{"compound": "Sn4Te3SeH4I4", "space_group": "R3m, No. 160", "method": "r2SCAN+rVV10", "unit cell volume (hexagonal axes, 48 atoms) [Å³]": 1297}
{"compound": "Ce3O", "space_group": "P4/nmm", "method": "PBEsol", "conventional cell volume [Å³]": 161.7, "number of formula units Z": 2}
{"compound": "ReGa2", "space_group": "P63/mmc", "method": "PBEsol", "volume of the unit cell [Å³]": 94.91, "number of formula units Z": 2}
{"compound": "Al5P2As2Bi", "space_group": "R3m, No. 160", "method": "HSEsol", "unit cell volume (hexagonal axes, 30 atoms) [Å³]": 692.3}
{"compound": "AlCu7", "space_group": "P2/m, No. 10", "method": "PET-OMAD-S (machine-learned potential)", "volume of the conventional unit cell (Z = 1) [Å³]": 93.66}
{"compound": "C12H9NO4S2", "space_group": "P-1, No. 2", "method": "r2SCAN+rVV10", "unit cell volume (56 atoms) [Å³]": 576.8}
{"compound": "In9Mg2Sr", "space_group": "P4/mmm, No. 123", "method": "r2SCAN", "volume of the conventional unit cell [Å³]": 306.6, "number of atoms in the cell": 12}
{"compound": "OsFrF6", "space_group": "R-3m, No. 166", "method": "MS0", "unit cell volume (hexagonal axes, Z = 3) [Å³]": 469.5, "volume per atom [Å³]": 19.56}
{"compound": "Mg3HgSeTe3", "space_group": "P3m1, No. 156", "method": "PBEsol", "unit cell volume (8 atoms) [Å³]": 254.1, "volume per atom [Å³]": 31.77}
{"compound": "Pt7Cu", "space_group": "Fm-3m", "method": "r2SCAN", "cell volume V [Å³]": 476.8, "number of atoms in the cell": 32, "volume per atom [Å³]": 14.90}
{"compound": "half-Heusler CoNbGe", "method": "r2SCAN", "volume of the unit cell (Z = 4) [Å³]": 182.3}
{"compound": "CaLaAuZn", "space_group": "F-43m", "method": "PET-OMAD-S (machine-learned potential)", "volume of the unit cell [Å³]": 390.7, "number of formula units Z": 4}